Calculated properties

When a hexagonal Si3N4(10-10)/cubic GeTe(100) junction is calculated with r2SCAN+rVV10 with HSE06 band edges, the valence band lineup (film measured from the substrate) is -1.82 eV and the conduction band lineup (film measured from the substrate) is 3.69 eV.

When Pd2Cu2As (space group No. 15) is calculated with r2SCAN, the average Pd Bader charge is -0.19 e, the average Cu Bader charge is 0.21 e and the average As Bader charge is -0.04 e.